| Crystal | Space group | Method | Result |
|---|---|---|---|
| NaBiCrMoO8 | I-4 | r²SCAN | hole eff. mass (ab plane) 3.0 m_e; c-axis hole effective mass 31 m_e |
| orthorhombic Rb₂Cr₂O(AsO₄)₂ | Pnma, No. 62 | r2SCAN+U | effective mass of holes in the b direction 2.0 m_e |
| triclinic AgRhF₆ | P1̄, No. 2 | r²SCAN | m_h at 40° to [100] 1.3 m_e; effective hole mass at 12 degrees from the direction perpendicular to the a–c plane 4.2 m_e; effective mass of holes at 37° to the c-axis 6.5 m_e |
| monoclinic Na₃Sc₂USe₆ | C2/m, No. 12 | r²SCAN | m_h* (∥ a) 3.1 m_e; effective mass of holes in the b direction 3.1 m_e |
| orthorhombic Sr₂FeScO₅ | Cmc2₁, No. 36 | r2SCAN+U | c-axis hole effective mass 1.4 m_e; m_h* (∥ a) 3.3 m_e; effective mass of holes in the b direction 33 m_e |
| MgIrF6 | P312 | r²SCAN | hole eff. mass (ab plane) 20 m_e |
| trigonal Cs₂Pb₂Ti₂O₇ | P3̄m1, No. 164 | r²SCAN | hole eff. mass (ab plane) 3.8 m_e; c-axis hole effective mass 2.2 m_e |
| trigonal Rb₃KTc₂O₈ | P3̄m1, No. 164 | r²SCAN | hole eff. mass (ab plane) 4.7 m_e; c-axis hole effective mass 28 m_e |
| tetragonal Rb₇O₂Br₃ | I4/mmm, No. 139 | r2SCAN+rVV10 | hole eff. mass (ab plane) 1.0 m_e |
| Li2ZnGeSe4 | Pc | r²SCAN | effective mass of holes in the b direction 0.51 m_e; hole effective mass m_h* normal to the (001) plane 1.6 m_e; m_h* (∥ a) 2.1 m_e |
| tetragonal Ba₈Sb₅Cl | I4̄, No. 82 | r2SCAN+rVV10 | hole eff. mass (ab plane) 0.71 m_e; c-axis hole effective mass 0.93 m_e |
| Sr5V3O12Cl | P63/m | r²SCAN | hole eff. mass (ab plane) 13 m_e; c-axis hole effective mass 48 m_e |